r2SCAN meta-GGA run on PtRhLa2Ge4 [Amm2, #38] finished: shear modulus = 44.3 GPa, E = 117 GPa, Poisson ratio = 0.32, density ρ = 8.60 g/cm^3, bulk modulus = 106 GPa, AU = 0.18